According to r2SCAN, La5Mg4Ga [P4/mmm] has a volume scaling exponent of the magnetic moment of 3.20 and a bulk modulus −V(∂P/∂V) of 36.4 GPa.
At the r2SCAN level, tetragonal Pt₃Ni₅ [#123] shows a volume scaling exponent of the magnetic moment of 1.33 and a bulk modulus −V(∂P/∂V) of 224 GPa.